| crystal | space group | theory | softest optical mode frequency at q = 0 (negative if unstable) [1/cm] | dimensionless electron–phonon coupling λel-ph | electron mean free path (EMFP) at 300 K [nm] |
|---|---|---|---|---|---|
| TaZrV2N4 | Pmm2, No. 25 | DFT (PBEsol) | 173.4 | 0.281 | 4.504 |